formula & space group & theory & result \\
\hline
AgAu5Bi & P4/mmm & r²SCAN & electronic density of states N(E$_{F}$) with SO coupling 0.43 per eV per atom \\
tetragonal intermetallic PtIn$_{4}$Ga & I4$_{1}$/amd & r²SCAN & electronic density of states N(E$_{F}$) with SO coupling 0.33 per eV per atom \\
HfTa2Ga4 & I4/mmm & r²SCAN & electronic density of states N(E$_{F}$) with SO coupling 0.20 per eV per atom \\
tetragonal intermetallic TaCo$_{2}$Au & P4/mmm & r²SCAN & electronic density of states N(E$_{F}$) with SO coupling 0.35 per eV per atom \\
tetragonal intermetallic Pd$_{3}$Hg & I4/mmm & r²SCAN & electronic density of states N(E$_{F}$) with SO coupling 0.56 per eV per atom \\
monoclinic intermetallic Ba$_{8}$RhAu$_{2}$ & C2/m & r2SCAN+rVV10 & electronic density of states N(E$_{F}$) with SO coupling 0.89 per eV per atom \\
SrCuAuP & P4/nmm & r²SCAN & electronic density of states N(E$_{F}$) with SO coupling 0.40 per eV per atom \\
hexagonal intermetallic WCo$_{5}$ & P-62m & r²SCAN & electronic density of states N(E$_{F}$) with SO coupling 1.00 per eV per atom; cohesive energy with SOC 4.95 eV per atom \\
cubic intermetallic NbVWMo & F-43m & r²SCAN & electronic density of states N(E$_{F}$) with SO coupling 0.73 per eV per atom \\
WMn2 & P63/mmc & r²SCAN & electronic density of states N(E$_{F}$) with SO coupling 0.73 per eV per atom; cohesive energy with SOC 4.58 eV per atom \\
tetragonal intermetallic Mg$_{2}$FePt$_{9}$ & P4/mmm & r²SCAN & electronic density of states N(E$_{F}$) with SO coupling 0.81 per eV per atom; cohesive energy with SOC 5.02 eV per atom \\
tetragonal intermetallic ScHfFeRu & P4mm & r²SCAN & electronic density of states N(E$_{F}$) with SO coupling 0.79 per eV per atom; cohesive energy with SOC 5.56 eV per atom \\
tetragonal intermetallic Ta$_{4}$Nb$_{3}$Sn & P4/mmm & r²SCAN & electronic density of states N(E$_{F}$) with SO coupling 0.97 per eV per atom \\
tetragonal Cs$_{8}$Au$_{5}$I (cesium gold iodide) & I-4 & r²SCAN & electronic density of states N(E$_{F}$) with SO coupling 0.84 per eV per atom \\
rhombohedral intermetallic Sc$_{4}$Pd$_{2}$AgAu & R-3m & r²SCAN & electronic density of states N(E$_{F}$) with SO coupling 0.67 per eV per atom \\
hexagonal Sc$_{2}$PTe & P6$_{3}$/mmc & r²SCAN & electronic density of states N(E$_{F}$) with SO coupling 0.50 per eV per atom \\